Y2ScZrSb4 (P2/m) was studied in r2SCAN+rVV10, where its states at the Fermi level per eV per atom of its element (Y 4d) equals 0.30, its states at the Fermi level per eV per atom of its element (Sc 3d) equals 0.35, its states at the Fermi level per eV per atom of its element (Zr 4d) equals 0.86, its states at the Fermi level per eV per atom of its element (Sb 5s) equals 0.004 and its states at the Fermi level per eV per atom of its element (Sb 5p) equals 0.096.

Within DFT-r2SCAN, La3Ga3Al8 (No. 71) is found to have a states at the Fermi level per eV per atom of its element (La 5d) of 0.33, a states at the Fermi level per eV per atom of its element (La 4f) of 0.11, a states at the Fermi level per eV per atom of its element (Ga 4s) of 0.088, a states at the Fermi level per eV per atom of its element (Ga 4p) of 0.18 and a states at the Fermi level per eV per atom of its element (Al 3p) of 0.17.

Within DFT-r2SCAN, Ba3In6Sn5 (No. 59) is found to have a states at the Fermi level per eV per atom of its element (Ba 5d) of 0.28, a states at the Fermi level per eV per atom of its element (In 5s) of 0.11, a states at the Fermi level per eV per atom of its element (In 5p) of 0.21, a states at the Fermi level per eV per atom of its element (Sn 5s) of 0.057 and a states at the Fermi level per eV per atom of its element (Sn 5p) of 0.22.

Within DFT-r2SCAN, Mo2C (No. 58) is found to have a states at the Fermi level per eV per atom of its element (Mo 4d) of 0.77 and a states at the Fermi level per eV per atom of its element (C 2p) of 0.089.

Within DFT-r2SCAN, CaCuZnGe2 (I-4m2) is found to have a states at the Fermi level per eV per atom of its element (Ca 3d) of 0.16, a states at the Fermi level per eV per atom of its element (Cu 3d) of 0.094, a states at the Fermi level per eV per atom of its element (Zn 3d) of 0.011, a states at the Fermi level per eV per atom of its element (Ge 4s) of 0.019 and a states at the Fermi level per eV per atom of its element (Ge 4p) of 0.28.

Ru6GaAl5 (No. 71) was studied in DFT-r2SCAN, where its states at the Fermi level per eV per atom of its element (Ru 4d) equals 1.35, its states at the Fermi level per eV per atom of its element (Ga 4s) equals 0.009, its states at the Fermi level per eV per atom of its element (Ga 4p) equals 0.15 and its states at the Fermi level per eV per atom of its element (Al 3p) equals 0.15.

Within DFT-r2SCAN, Fe4Rh4Pd5 (No. 87) is found to have a states at the Fermi level per eV per atom of its element (Fe 3d) of 0.54, a states at the Fermi level per eV per atom of its element (Rh 4d) of 0.86 and a states at the Fermi level per eV per atom of its element (Pd 4d) of 0.33.

HfMn4In (No. 216) was studied in DFT-r2SCAN, where its states at the Fermi level per eV per atom of its element (Hf 5d) equals 0.92, its states at the Fermi level per eV per atom of its element (Mn 3d) equals 0.66, its states at the Fermi level per eV per atom of its element (In 5s) equals 0.036 and its states at the Fermi level per eV per atom of its element (In 5p) equals 0.26.

Within DFT-r2SCAN, BaMg5Al2 (No. 71) is found to have a states at the Fermi level per eV per atom of its element (Ba 5d) of 0.67 and a states at the Fermi level per eV per atom of its element (Al 3p) of 0.64.

Within DFT-r2SCAN, Mg3In4Ga (No. 12) is found to have a states at the Fermi level per eV per atom of its element (In 5s) of 0.11, a states at the Fermi level per eV per atom of its element (In 5p) of 0.41, a states at the Fermi level per eV per atom of its element (Ga 4s) of 0.11 and a states at the Fermi level per eV per atom of its element (Ga 4p) of 0.36.

Y2Ag2Au (No. 139) was studied in DFT-r2SCAN, where its states at the Fermi level per eV per atom of its element (Y 4d) equals 0.77, its states at the Fermi level per eV per atom of its element (Ag 4d) equals 0.026 and its states at the Fermi level per eV per atom of its element (Au 5d) equals 0.11.

Within DFT-r2SCAN, Zr6Sb2N (No. 12) is found to have a states at the Fermi level per eV per atom of its element (Zr 4d) of 0.71, a states at the Fermi level per eV per atom of its element (Sb 5s) of 0.009, a states at the Fermi level per eV per atom of its element (Sb 5p) of 0.060 and a states at the Fermi level per eV per atom of its element (N 2p) of 0.063.